Simulation summary

MnCoCuGa [F-43m] | r2SCAN | imaginary part of the dielectric constant due to interband transitions at 0.5 eV 9.0 | imaginary part of the dielectric constant due to interband transitions at 0.75 eV 18 | imaginary part of the dielectric constant due to interband transitions at 1 eV 15 | imaginary part of the dielectric constant due to interband transitions at 1.25 eV 10 | imaginary part of the dielectric constant due to interband transitions at 1.5 eV 15 | imaginary part of the dielectric constant due to interband transitions at 2 eV 12
Nb2Ca4O9 [P-1] | r2SCAN | E_hull 22 meV per atom | E_coh 6.34 eV atom⁻¹ | D_calc 4.23 g cm⁻³